First-principles data

Within r²SCAN+rVV10, CeH2Cl6 (C2/c) is found to have an electrons per atom (filled shells, Ce 5d) of 2.0, an electrons per atom (filled shells, Ce 4f) of 0.9, a band centre from the valence band top (filled shells, Ce 4f) of -0.88 eV, an electrons per atom (filled shells, H 1s) of 0.4, a band centre from the valence band top (filled shells, H 1s) of -4.50 eV and an electrons per atom (filled shells, Cl 3p) of 5.3.
Within r2SCAN, RhRuMnV (F-43m) is found to have an electrons per atom (filled shells, Rh 4d) of 8.3 and a band centre from the Fermi level (filled shells, Rh 4d) of -3.43 eV.
Within r²SCAN+U, Ba3Zr2MoO9 (C2/m) is found to have an electrons per atom (filled shells, O 2p) of 5.1 and a band centre from the valence band top (filled shells, O 2p) of -3.22 eV.
Within r²SCAN+rVV10, TlK2As (Pbcm) is found to have an electrons per atom (filled shells, K 3p) of 6.0, a band centre from the Fermi level (filled shells, K 3p) of -14.56 eV, an electrons per atom (filled shells, Tl 6s) of 1.5, a band centre from the Fermi level (filled shells, Tl 6s) of -5.60 eV, an electrons per atom (filled shells, Tl 6p) of 1.9 and an electrons per atom (filled shells, As 4s) of 1.7.